Calculated properties

Compound & Symmetry & Functional & Result \\
\hline
yttrium hafnium nickel arsenide (YHfNi$_2$As$_2$) & P6$_3$/mmc & r²SCAN & ΔE$_{hull}$ 0.0 meV atom⁻¹; cohesion energy 5.35 eV/atom; density of states at the Fermi level 0.39 per eV per atom; bare linear specific-heat coefficient γ$_b$ 5.46 mJ/(mol K²); D$_{calc}$ 8.78 g/cm³; energy of formation including the spin-orbit interaction -1.093 eV/atom \\
zirconium cobalt germanide (ZrCo$_4$Ge$_2$) & P4$_2$/mnm & r²SCAN & ΔE$_{hull}$ 49 meV atom⁻¹; cohesion energy 4.91 eV/atom; density of states at the Fermi level 0.56 per eV per atom; bare linear specific-heat coefficient γ$_b$ 9.31 mJ/(mol K²); D$_{calc}$ 8.36 g/cm³ \\